DFT results

Task: estimate the r2SCAN+rVV10 result for C30H22N2S6 [P-1].
Answer: hole effective mass at 5 degrees from the crystallographic a direction 2.0 mₑ, hole effective mass at 8° from the b axis 3.4 mₑ and effective hole mass along the ab-plane normal 40 mₑ

Q: What does r2SCAN+rVV10 give for YbCa$_2$SbBr$_3$ [P4/mmm, no. 123]?
A: The average volume per atom is 32 A^3/atom.

Task: estimate the r2SCAN result for Al$_2$AgMg [Cmcm, no. 63].
Answer: Ag 4d electron count per atom (filled states) 9.7, DOS-weighted average of E − E$_F$ over occupied Ag 4d states -6.33 eV, Al 3p electron count per atom (filled states) 2.7 and DOS-weighted average of E − E$_F$ over occupied Al 3p states -3.40 eV

Q: What does r2SCAN give for Zn$_2$K$_3$F$_7$ [I4/mmm, no. 139]?
A: The electron–LO-phonon coupling constant α$_e$ is 4.22, the stabilisation energy of the electron polaron is 192 meV, the electron polaron effective mass is 1.4 mₑ, the dimensionless Fröhlich hole–phonon coupling constant is 7.57 and the mean energy of the longitudinal polar phonons is 43 meV.

Q: What does r2SCAN give for yttrium heptatantalate [P$\bar{6}$c2, no. 188]?
A: The ΔE$_{hull}$ is 0.0 meV/atom, the energy of cohesion is 7.41 eV atom⁻¹, the theoretical density is 8.29 g cm⁻³ and the formation enthalpy with spin-orbit coupling is -3.196 eV atom⁻¹.

Task: estimate the r2SCAN result for a (100)-oriented Ga$_2$Ag$_3$Ca surface [Cmmm, no. 65].
Answer: surface energy 0.9 J m⁻²

Task: estimate the r2SCAN result for NiMn$_3$Nb$_2$ [P6$_3$/mmc, no. 194].
Answer: absolute value of eQV_zz/h at the manganese nucleus 8.54 MHz, highest-frequency Mn NQR line 2.31 MHz, V$_{zz}$ at the Ni nucleus -1.10 ×10²¹ V/m², η of the EFG at Ni 0.73, absolute value of eQV_zz/h at the nickel nucleus 4.31 MHz and highest-frequency Ni NQR line 2.34 MHz

Q: What does r2SCAN give for SnPt$_2$Ba [Pmmn, no. 59]?
A: The density of states at the Fermi level is 0.42 per eV per atom.

Task: estimate the r2SCAN+rVV10 result for Rb3La3HfS8 [R-3m].
Answer: density of states effective mass for electrons 0.77 mₑ, effective density of states in the conduction band at 300 K 1.7e+19 cm⁻³, energy of the next conduction band above the lowest one 0.41 eV, hole mass 1.8 mₑ, effective hole mass for density of states calculations 3.5 mₑ and valence-band effective DOS at 300 K 1.7e+20 cm⁻³

Task: estimate the HSE06 result for LiScAs2O7 [C2].
Answer: calculated E$_g$^dir 6.00 eV and calculated electronic band gap E$_g$ with SOC included 5.90 eV

Q: What does r2SCAN+rVV10 give for Cu$_3$KCs$_2$P$_2$ [R$\bar{3}$m, no. 166]?
A: The V$_{zz}$ at the Cs nucleus is 2.56 ×10²¹ V/m², the η of the EFG at Cs is 0.00, the absolute value of eQV_zz/h at the cesium nucleus is 0.212 MHz, the highest-frequency Cs NQR line is 0.046 MHz, the V$_{zz}$ at the K nucleus is -1.89 ×10²¹ V/m² and the η of the EFG at K is 0.00.

Q: What does AM05 give for In2BNP2 [Cm]?
A: The N(E) within ~0.2 eV of E$_F$ is 0.050 states/eV per atom.

Q: What does HSE06 give for lithium metaplumbate [C2/c, no. 15]?
A: The optical dielectric constant is 4.51, the RI is 2.12, the birefringence Δn is 0.154, the sub-bandgap reflectance is 0.129 and the α$_{el}$ is 8.24 Å³ per formula unit.

Q: What does r2SCAN+rVV10 give for C$_5$H$_3$AgO$_3$ [P2$_1$/c, no. 14]?
A: The Pugh's ductility index (B/G) is 2.74, the longitudinal sound velocity is 3.30 km/s, the transverse elastic wave velocity v$_t$ is 1.63 km/s, the mean sound speed is 1.83 km/s, the Debye temperature is 251 K and the glass limit of κ$_{lat}$ is 0.77 W/m·K.

Q: What does r2SCAN give for a (110)-oriented AlCd$_2$AgS$_4$ surface [I$\bar{4}$2m, no. 121] (terminated by AgAlS$_2$ over S and, on the other side, terminated by S over 2 Cd)?
A: The surface energy averaged over both terminations is 0.52 J m⁻² and the mean direction-averaged surface stress (tensile positive) is 0.3 N/m.

Task: estimate the r2SCAN shifted to the HSE06 gap result for Sb$_2$OSe$_2$ [Cmc2$_1$, no. 36].
Answer: real part of the refractive index for E ∥ a at 589 nm 4.90, index of refraction along b at a wavelength of 589 nm 4.81 and refractive index at 589 nm for light polarized along c 4.36